DFT results

According to r2SCAN+rVV10, SnCdAg$_{2}$Se$_{2}$S$_{2}$ [C2, monoclinic] has a vibrational entropy S$_{vib}$ at T = 50 K of 77.6 J/(mol K), a vibrational entropy S$_{vib}$ at T = 100 K of 154.4 J/(mol K), a vibrational entropy S$_{vib}$ at T = 200 K of 264.8 J/(mol K), a vibrational entropy S$_{vib}$ at T = 298 K of 338.4 J/(mol K), a vibrational entropy S$_{vib}$ at T = 600 K of 473.6 J/(mol K) and a vibrational entropy S$_{vib}$ at T = 1000 K of 574.4 J/(mol K).
At the r2SCAN level, Ir$_{2}$Sm$_{3}$Si$_{2}$ [Cmcm, orthorhombic] (remark: 4f levels left out) shows a DOS(E$_{F}$) of 0.43 per eV per atom, a band-structure Sommerfeld coefficient γ$_{band}$ of 7.07 mJ/(mol K²), a density ρ of 10.17 g/cm^3 and a DOS at the Fermi level (SOC included) of 0.43 per eV per atom.
According to PBEsol+DMFT, Ni$_{3}$PtCo$_{2}$ [P3m1, trigonal] (-1.2% equibiaxial strain in (0001)) has a Sommerfeld coefficient of 108.24 mJ/(mol K²).
At the r2SCAN level, LaRb$_{2}$F$_{6}$ [P$\bar{6}$2m, hexagonal] shows an E_above_hull of 68 meV atom⁻¹, an atomisation energy per atom of 4.47 eV/atom, a DOS(E$_{F}$) of 1.03 per eV per atom, a band-structure Sommerfeld coefficient γ$_{band}$ of 21.87 mJ/(mol K²) and a density ρ of 4.38 g/cm^3.
According to r2SCAN, CuTlRb$_{2}$F$_{6}$ [Fm$\bar{3}$m, cubic] has an E_above_hull of 55 meV atom⁻¹, an atomisation energy per atom of 3.63 eV/atom, a DOS(E$_{F}$) of 0.04 per eV per atom, a band-structure Sommerfeld coefficient γ$_{band}$ of 1.0 mJ/(mol K²), a density ρ of 5.50 g/cm^3 and a spin-orbit-corrected formation energy per atom of -2.335 eV/atom.
According to r2SCAN, IrRuTiSc [F$\bar{4}$3m, cubic] has an E_above_hull of 48 meV atom⁻¹, an atomisation energy per atom of 6.46 eV/atom, a DOS(E$_{F}$) of 0.11 per eV per atom, a band-structure Sommerfeld coefficient γ$_{band}$ of 1.04 mJ/(mol K²), a density ρ of 10.39 g/cm^3 and a spin-orbit-corrected formation energy per atom of -0.927 eV/atom.
At the r2SCAN+rVV10 level, melt-quenched amorphous Sn$_{0.69}$Zn$_{0.25}$Ga$_{0.06}$O$_{x}$ (remark: a learned potential made the glass) shows a S$_{vib}$(300 K) of 2.43 k_B per atom and a ZPE of 66.8 meV atom⁻¹.
According to PBEsol+DMFT, the (11$\bar{2}$0) surface plane of WC-type ruthenium monoboride (RuB) (film thickness 5.7 Å) has a Sommerfeld coefficient of 3.168 mJ/(mol K²).